According to r²SCAN, VFeB4 [P6/mmm] has a unscreened plasma energy of free electrons of 1.73 eV, a plasmonic quality −ε1/ε2 at 633 nm of 0.17, a sunlight absorbed by an opaque piece of 40 %, a daylight through a 10 nm film of 20 % and a mean interband ε2 from 800 to 2500 nm of 49. At the r²SCAN level, Ru₃FeV₄ [Pmmm] shows a unscreened plasma energy of free electrons of 4.69 eV, a least unscreened plasma energy over polarisations of 4.02 eV, a lowest plasmon of 10.93 eV, a sunlight absorbed by an opaque piece of 38 %, a daylight through a 10 nm film of 13 % and a width of hyperbolic range of 0.00 eV.